First-principles data

Compound; Symmetry; System; Method; Remark; Result
interface of K0.5Ag0.5Nb0.75Sb0.25O3 with CaTiO3, pseudomorphic on SrTiO3(001); -; -; a dielectric-dependent hybrid+SOC; this method failed a lab check: barrier for electrons; conduction-band offset (CaTiO3 minus K0.5Ag0.5Nb0.75Sb0.25O3) 0.551 eV
FeCuSi; Cmcm, no. 63; -; HISS; -; magnetization M 0.00 μ_B/atom
Sc4Hf2Sn3N3; C2/c, no. 15; -; r²SCAN; -; "N_3d(EF) of Sc in states/(eV·Sc atom) 0.43; N_5d(EF) of Hf in states/(eV·Hf atom) 0.55; N_5s(EF) of Sn in states/(eV·Sn atom) 0.025; N_5p(EF) of Sn in states/(eV·Sn atom) 0.23; N_2p(EF) of N in states/(eV·N atom) 0.046"
PrRh6Ge4; P-6m2; -; r²SCAN; -; "CIE 1976 lightness 77; a* coordinate in CIELAB color space 2; CIELAB b* 0.00; C*ab 2"
Sc2ZnAl3; Pmm2, no. 25; -; GGA-PBEsol; -; minimum optical phonon frequency ω_min at the Γ point (imaginary modes negative) 97.56 cm⁻¹
CoPdPt2; R-3m, no. 166; -; r²SCAN; -; density of states at the Fermi energy 0.82 per eV per atom
Mg2ZnCd3S2Se4; P1; -; PET-OMat-S+D3(BJ) (machine-learned potential); -; "vt (polycrystal) 1.906 km/s; θD from the mean sound velocity 217.3 K"
Ba2Ag4SnSb3; P-4m2, no. 115; -; r2SCAN+rVV10; -; "volume-normalized absorption cross section of a small nanosphere in water (400–700 nm) 15 μm²/μm³; volume-normalized absorption cross section of a small nanosphere in water (700–1350 nm) 9.3 μm²/μm³"
TiSi2 on AlN(0001); -; -; r²SCAN; -; interface energy 1.88 J/m2
Y2Ti2SiO9; C2/m, no. 12; -; r²SCAN; -; "electron effective mass me* along the b direction 0.94 mₑ; me* at 4° from the ab-plane normal 31 mₑ; conduction-band effective mass at 4° from the a axis 42 mₑ"
BCl; P42/nmc; at 1.5 GPa; DD-RSH-CAM; -; theoretical Eg (direct) 5.768 eV
Hf0.28La0.26Si0.23Ta0.23O1.985 glass; -; -; r2SCAN with HSE06's shift; a learned potential made the glass; "theoretical Tauc-plot optical bandgap 5.207 eV; refractive index n at λ = 633 nm 1.958"
Cs5CdNi4F15; P63/mmc, no. 194; -; r2SCAN+U; -; "energy above the ground-state hull 1 meV atom⁻¹; crystallographic density Dx 5.11 g/cm^3"
Sn3Si7; Imm2, no. 44; -; PET-MAD-S 1.6 (machine-learned potential); without LO-TO splitting; highest-frequency Γ mode without LO–TO splitting 477 cm⁻¹
(100)-oriented YbNi2P2 surface; I4/mmm, no. 139; t_film = 11.5 Å; HSE06; doubtful; density of states within about 0.2 eV of the Fermi energy 0.308 states/eV per atom
Hg2(OH)F3·H2O; P21/m, no. 11; -; r2SCAN+rVV10; -; magnetization M 0.00 μ_B/atom